Computed values

B16 P16 Pd1 Si31 (C2) by DFT-r2SCAN => bulk modulus B 125 GPa
Ge1 Li2 O5 Ti1 (P4/nmm) by DFT-PBE => ΔH$_f$ -2.33 eV/atom
Sc$_2$Te$_{0.312}$Se$_{2.688}$ (Fddd), random substitutional alloy by r²SCAN+rVV10 => mean separation between nearest-neighbor scandium and tellurium atoms 2.87 Å, mean separation between nearest-neighbor scandium and selenium atoms 2.70 Å
(10$\bar{1}$1)-oriented As1 K3 surface (P6$_3$/mmc), K-terminated, with 2 K beneath, from the bulk band edges by DFT-HSE06 => conduction band minimum below the vacuum level 1.45 eV